{"compound": "Na2PdF4(001)", "space_group": "P21/c", "system": "terminated by F over Na, from the bulk band edges", "method": "r2SCAN meta-GGA", "surface electron affinity [eV]": 3.50}
{"compound": "Y3ScO6(110)", "space_group": "Cmc21", "system": "terminated by O over YO, from the bulk band edges", "method": "HSE06 hybrid DFT", "surface electron affinity [eV]": 0.70}
{"compound": "BaPdO3(10-10)", "space_group": "P63mc", "system": "film thickness 4.9 Å", "method": "DFT-LDA", "surface electron affinity [eV]": 2.14}
{"compound": "Ge7Si25(010)", "space_group": "P1", "system": "terminated by Ge2Si6 over GeSi7, from the bulk band edges", "method": "HSE06 hybrid DFT", "surface electron affinity [eV]": 3.92}
{"compound": "Sr6Y2Al4O15(100)", "space_group": "C2", "system": "terminated by O over SrYO and Al, from the bulk band edges", "method": "HSE06 hybrid DFT", "surface electron affinity [eV]": -0.35}
{"compound": "Cu2FeSiSe4(001)", "space_group": "I-42m", "system": "terminated by half a layer of Cu over 2 Se, from the bulk band edges", "method": "r2SCAN meta-GGA", "surface electron affinity [eV]": 4.18}
{"compound": "V3AsTe3(10-10)", "space_group": "P63/m", "system": "terminated by Te over V, from the bulk band edges", "method": "r2SCAN meta-GGA", "surface electron affinity [eV]": 5.11}
{"compound": "Y2OS2", "space_group": "P21/c", "system": "(10-2) surface, ending in S over Y, from the bulk band edges", "method": "HSE06 hybrid DFT", "surface electron affinity [eV]": 2.59}
{"compound": "La4N2O3(010)", "space_group": "C2/m", "system": "film thickness 3.7 Å", "method": "r2SCAN+rVV10", "surface electron affinity [eV]": 1.33}
{"compound": "HfSe2", "space_group": "R-3m", "system": "isolated sheet, number of layers: 4", "method": "rVV10", "surface electron affinity [eV]": 5.23}
{"compound": "walstromite (BaCa2Si3O9)", "system": "(100) slab, terminated by O over O and O, from the bulk band edges", "method": "r2SCAN meta-GGA", "surface electron affinity [eV]": 0.70}
{"compound": "LiBa2AgP2", "space_group": "P-6m2", "system": "(11-20) surface, 11.1 Å film", "method": "N12", "surface electron affinity [eV]": 2.32}
{"compound": "Ag3AuS2(02-21)", "space_group": "R32", "system": "terminated by S over Ag, from the bulk band edges", "method": "r2SCAN meta-GGA", "surface electron affinity [eV]": 4.36}
{"compound": "CuNiCr2O8", "space_group": "C2/m", "system": "(110) surface, ending in O over Cr and 3 O, from the bulk band edges", "method": "r2SCAN+U", "surface electron affinity [eV]": 7.74}
{"compound": "In2Se3(010)", "space_group": "Cc", "system": "terminated by InSe2 over Se, from the bulk band edges", "observed": "In2Se3 (α): surface electron affinity 3.6 eV (nanostructure, 57 nm thick nanosheet)", "method": "HSE06 hybrid DFT", "surface electron affinity [eV]": 4.39}
{"compound": "Ba3MnNb2O9", "space_group": "P-3m1", "system": "(10-11) surface, ending in half a plane of MnO2 over BaO, from the bulk band edges", "method": "HSE06 hybrid DFT", "surface electron affinity [eV]": 1.74}